{"formula": "Tl2MgUSe4", "sg": "No. 10", "xc": "r2SCAN+rVV10", "sizes of spin moments (with spin-orbit coupling, U) [μB]": 1.87}
{"formula": "CsFe2PuCl8", "sg": "C2", "xc": "r2SCAN+U+rVV10", "nearest neighbours (Fe–Cl) [Å]": 2.23, "nearest neighbours (Pu–Cl) [Å]": 2.72, "nearest neighbours (Cs–Cl) [Å]": 3.49}
{"formula": "Tm2Au2Sn", "sg": "No. 136", "xc": "DFT (r2SCAN)", "electrons per atom (filled shells, Tm 5d)": 2.2, "band centre from the Fermi level (filled shells, Tm 5d) [eV]": -3.01, "electrons per atom (filled shells, Au 5d)": 9.5, "band centre from the Fermi level (filled shells, Au 5d) [eV]": -5.46, "electrons per atom (filled shells, Sn 5s)": 1.5, "band centre from the Fermi level (filled shells, Sn 5s) [eV]": -7.60}
{"formula": "In2Pu2Br7", "sg": "No. 65", "xc": "hybrid DFT (HSE06)", "calculated band gap [eV]": 0.0}